Ba2CuTaO6 (space group Fm-3m) | r2SCAN | abs(m_spin) on Cu (SOC): 0.98 Bohr magnetons
Y6CrTe2 (space group P-62m) | r2SCAN+rVV10 | abs(m_spin) on Cr (SOC): 3.49 Bohr magnetons
Ca2NpO5 (space group Cmcm) | r2SCAN | abs(m_spin) on Np (SOC): 0.91 Bohr magnetons
thallium nickel iron chloride (TlNiFe2Cl8) (space group #8) | r2SCAN+U+rVV10 | abs(m_spin) on Ni (SOC): 1.64 Bohr magnetons | net spin magnetic moment including spin–orbit interaction: 7.00 μB per formula unit
radium gadolinium bismuth oxide (Ra2GdBiO6) (space group #148) | r2SCAN | abs(m_spin) on Gd (SOC): 6.80 Bohr magnetons
rubidium indium titanium iodide (RbIn2TiI6) (space group #1) | r2SCAN+U+rVV10 | abs(m_spin) on Ti (SOC): 0.99 Bohr magnetons | net spin magnetic moment including spin–orbit interaction: 1.01 μB per formula unit
barium silver tin oxide (Ba4AgSn3O12) (space group #229) | r2SCAN | abs(m_spin) on Ag (SOC): 0.31 Bohr magnetons
CrIrTe4 (space group C2/m) | r2SCAN+rVV10 | abs(m_spin) on Cr (SOC): 3.05 Bohr magnetons
PuHCl5 (space group #15) | r2SCAN+rVV10 | abs(m_spin) on Pu (SOC): 3.67 Bohr magnetons | net spin magnetic moment including spin–orbit interaction: 3.85 μB per formula unit
CsCdCmSe3 (space group #63) | r2SCAN+rVV10 | absolute local spin moment on curium including SOC: 6.59 Bohr magnetons
potassium thallium protactinium selenide (K3TlPa2Se6) (space group #12) | r2SCAN+rVV10 | abs(m_spin) on Pa (SOC): 0.86 Bohr magnetons
cesium scandium plutonium sulfide (Cs3Sc2PuS6) (space group #12) | r2SCAN+rVV10 | abs(m_spin) on Pu (SOC): 4.51 Bohr magnetons
copper tin fluoride (CuSnF6) (space group #15) | r2SCAN | abs(m_spin) on Cu (SOC): 0.80 Bohr magnetons | net spin magnetic moment including spin–orbit interaction: 1.00 μB per formula unit
lithium protactinium iodide (Li3PaI7) (space group #8) | r2SCAN+rVV10 | abs(m_spin) on Pa (SOC): 0.95 Bohr magnetons
plutonium bromide (PuBr2) (space group #164) | r2SCAN+rVV10 | abs(m_spin) on Pu (SOC): 5.05 Bohr magnetons | net spin magnetic moment including spin–orbit interaction: 5.86 μB per formula unit
sodium silver uranium sulfide (Na2AgUS4) (space group #10) | r2SCAN | abs(m_spin) on U (SOC): 1.07 Bohr magnetons
intermetallic Ba2CoIr (space group #160) | r2SCAN+rVV10 | abs(m_spin) on Co (SOC): 1.73 Bohr magnetons | abs(m_spin) on Ir (SOC): 0.40 Bohr magnetons | net spin magnetic moment including spin–orbit interaction: 2.36 μB per formula unit
bismuth manganese oxide (Bi25MnO40) (space group #5) | r2SCAN+U | abs(m_spin) on Mn (SOC): 1.56 Bohr magnetons | net spin magnetic moment including spin–orbit interaction: 2.00 μB per formula unit
cesium lithium plutonium telluride (CsLiPuTe3) (space group #63) | r2SCAN+rVV10 | abs(m_spin) on Pu (SOC): 4.29 Bohr magnetons
potassium gold americium selenide (KAuAmSe3) (space group #63) | r2SCAN+rVV10 | abs(m_spin) on Au (SOC): 0.15 Bohr magnetons | abs(m_spin) on Am (SOC): 5.56 Bohr magnetons | abs(m_spin) on Se (SOC): 0.18 Bohr magnetons
rubidium plutonium chloride (Rb2PuCl5) (space group #62) | r2SCAN+U | abs(m_spin) on Pu (SOC): 4.58 Bohr magnetons | net spin magnetic moment including spin–orbit interaction: 4.86 μB per formula unit
SnCrSbO6 (space group #102) | r2SCAN+U | abs(m_spin) on Cr (SOC): 2.45 Bohr magnetons
WOTe7Br5 (space group #54) | r2SCAN+rVV10 | abs(m_spin) on W (SOC): 0.29 Bohr magnetons
thallium manganese uranium selenide (Tl2MnU2Se6) (space group #12) | r2SCAN+rVV10 | abs(m_spin) on Mn (SOC): 4.41 Bohr magnetons | abs(m_spin) on U (SOC): 1.92 Bohr magnetons | net spin magnetic moment including spin–orbit interaction: 8.77 μB per formula unit
chromium tin sulfide (CrSnS2) (space group #12) | r2SCAN | abs(m_spin) on Cr (SOC): 2.66 Bohr magnetons
yttrium neptunium chloride (YNpCl6) (space group #5) | r2SCAN+rVV10 | abs(m_spin) on Np (SOC): 3.55 Bohr magnetons | net spin magnetic moment including spin–orbit interaction: 3.88 μB per formula unit
sodium lithium plutonium oxide (Na3LiPu2O6) (space group #12) | r2SCAN+U | abs(m_spin) on Pu (SOC): 3.39 Bohr magnetons
V3Co3Pt2 (space group Pmmm) | r2SCAN | abs(m_spin) on Co (SOC): 1.52 Bohr magnetons | net spin magnetic moment including spin–orbit interaction: 2.38 μB per formula unit
cadmium protactinium oxide (CdPa4O10) (space group #87) | r2SCAN | abs(m_spin) on Pa (SOC): 0.26 Bohr magnetons | net spin magnetic moment including spin–orbit interaction: 1.33 μB per formula unit
cesium protactinium plutonium telluride (Cs2Pa2PuTe6) (space group #12) | r2SCAN+rVV10 | abs(m_spin) on Pa (SOC): 1.11 Bohr magnetons | abs(m_spin) on Pu (SOC): 5.04 Bohr magnetons | net spin magnetic moment including spin–orbit interaction: 7.69 μB per formula unit
intermetallic Co3Pt7 (space group #12) | r2SCAN | abs(m_spin) on Co (SOC): 2.24 Bohr magnetons | abs(m_spin) on Pt (SOC): 0.34 Bohr magnetons | net spin magnetic moment including spin–orbit interaction: 8.64 μB per formula unit
intermetallic TaCo2Ni (space group #166) | r2SCAN | abs(m_spin) on Ta (SOC): 0.19 Bohr magnetons | abs(m_spin) on Co (SOC): 0.71 Bohr magnetons | net spin magnetic moment including spin–orbit interaction: 0.97 μB per formula unit